Calculated properties

amorphous (Ge<sub>0.68</sub>Ti<sub>0.22</sub>Si<sub>0.1</sub>)O<sub>2</sub> / DFT-r2SCAN (remark: a learned potential made the glass) / static relative permittivity ε<sub>r</sub>: 7.133